{"compound": "Ag3GeP7", "space_group": "P2_1/m, no. 11", "method": "r2SCAN", "unit cell volume (22 atoms) [Å³]": 422.4}
{"compound": "MnCo2Al2Ga2", "space_group": "P4mm", "method": "PBEsol", "unit cell volume (7 atoms) [Å³]": 90.50, "volume per atom [Å³]": 12.93}
{"compound": "CsCu2Br3", "space_group": "Cmcm", "method": "PBE+D3", "remark": "doubtful: it relaxed to a cell whose proportions differ from the given one's by over 8%", "unit cell volume (24 atoms) [Å³]": 711.3, "volume per atom [Å³]": 29.64}
{"compound": "RhPtAgAl", "space_group": "F-43m, no. 216", "method": "LDA", "unit cell volume [Å³]": 232.7, "number of formula units Z": 4}
{"compound": "AuAlS2", "space_group": "I-42d, no. 122", "method": "TM", "unit cell volume (16 atoms) [Å³]": 328.6, "volume per atom [Å³]": 20.53}
{"compound": "Hg4MgSe2Te3", "space_group": "R3m, no. 160", "method": "PBEsol", "unit cell volume (hexagonal axes, 30 atoms) [Å³]": 954.1}
{"compound": "CaFe2SiP", "space_group": "I4mm", "method": "r²SCAN+rVV10", "unit cell volume [Å³]": 144.0, "number of atoms in the cell": 10}
{"compound": "CaTiNb2O8", "space_group": "I-4m2", "method": "r2SCAN", "unit cell volume (Z = 2) [Å³]": 313.4}
{"compound": "Pb5Zr4TiO15", "space_group": "Cm", "method": "r²SCAN+rVV10", "unit cell volume [Å³]": 710.5, "number of atoms in the cell": 50}
{"compound": "Ni8In", "space_group": "I4/mmm, no. 139", "method": "r2SCAN", "unit cell volume (18 atoms) [Å³]": 206.3}
{"compound": "Na3Ca3AlP4", "space_group": "P63mc", "method": "r2SCAN", "unit cell volume (22 atoms) [Å³]": 510.2, "volume per atom [Å³]": 23.19}
{"compound": "PtMnSb", "space_group": "I-4m2", "method": "SevenNet-l3i5 (machine-learned potential)", "remark": "not the ground state; doubtful", "unit cell volume (Z = 2) [Å³]": 121.1}
{"compound": "MgZnSi", "space_group": "P6_3/mmc, no. 194", "method": "r2SCAN", "unit cell volume (Z = 2) [Å³]": 106.9}
{"compound": "AuIn2", "space_group": "Fm-3m", "method": "PET-MAD-S 1.6 (machine-learned potential)", "unit cell volume (Z = 4) [Å³]": 284.1}
{"compound": "CdLaAuGa", "space_group": "F-43m, no. 216", "method": "HSE06", "unit cell volume (Z = 4) [Å³]": 365.8, "volume per atom [Å³]": 22.86}
{"compound": "Ba3Si2As4", "space_group": "C2/c", "method": "r²SCAN+rVV10", "unit cell volume [Å³]": 1088, "number of formula units Z": 4}